DFT results

Compound  Space group  System  Theory  Result  experiment
Ce2Mn2C3  C2/m  -  r2SCAN  minimum manganese–carbon bond distance d_min 1.89 Å; minimum cerium–carbon bond distance d_min 2.52 Å  -
SrBi2O6  #162  -  GW (G0W0@r2SCAN)  computed minimum vertical gap between the valence and conduction bands 3.33 eV; QP renormalization factor Z_VBM 0.72; QP renormalization factor Z_CBM 0.79; computed band gap with SOC 3.14 eV; computed min. direct gap (incl. SOC) 3.34 eV  band gap 1.93 eV (PbSb2O6 type)
Rb2In3  #139  (102) surface, outermost layer RbIn2, subsurface Rb2In2, from the bulk band edges  HSE06  surface EA 1.59 eV  -
SrFeAuP  #129  -  r2SCAN  Bader volume averaged over Sr sites 18.8 Å³; Bader volume averaged over Fe sites 12.1 Å³; Bader volume averaged over Au sites 26.4 Å³; Bader volume averaged over P sites 24.8 Å³  -
Cu3(TeO3)Cl3  P-1  -  r2SCAN  computed minimum vertical gap between the valence and conduction bands 0.43 eV; computed band gap with SOC 0.41 eV  -
Cs3WCl2F6  #12  -  r2SCAN+U  total magnetic moment per atom 0.08 μ_B/atom  -
Ba2Ca2Sb2O  #139  -  r2SCAN+rVV10  energy above the hull (EAH) 0.0 meV/atom; cohesive energy of the solid 4.39 eV per atom; calculated density 4.86 g/cm^3; heat of formation with spin-orbit effects included -1.921 eV per atom  -
In4BSb5  #44  -  PBEsol  polycrystalline shear wave velocity 2.028 km s⁻¹; Debye temperature ΘD from the average sound velocity 215.3 K  -
Pb4CdSnSe6  #164  -  B1WC  computed minimum direct band gap 0.793 eV  -
HfZrAs2Se2  Imm2  -  r2SCAN  DOS at the Fermi level 0.14 per eV per atom  -
Ru2MnAl  P4/mmm  99Ru Mössbauer spectrum  r2SCAN  isomer shift (IS) at the Ru site relative to Ru metal -0.22 mm/s  -
Mn2RuC6N6  #162  -  PBEsol+DMFT  maximum long-time d-shell magnetic moment in the paramagnetic phase 4.721 μB; largest unscreened (instantaneous) d-shell local moment 4.752 μB  -
LiDyP4O12  C2/c  -  r2SCAN  high-frequency dielectric constant ε∞ 2.61; lattice contribution to the permittivity ε_latt 3.61; refractive index 1.62; refractive index anisotropy (Δn) 0.020; optical reflectivity at photon energies below Eg 0.055; electronic polarizability volume 18.4 Å³ per formula unit  -
TiPd6Sn  #123  -  r2SCAN  heat of formation -0.58 eV per atom  -
SrMn4P2  #65  -  r2SCAN  manganese 3d occupation number per atom 5.7; occupied Mn 3d band center relative to the Fermi level -3.03 eV; phosphorus 3p occupation number per atom 4.3; occupied P 3p band center relative to the Fermi level -3.59 eV  -
Sn2ClF3  #198  -  HSE06  computed bandgap energy 4.56 eV  -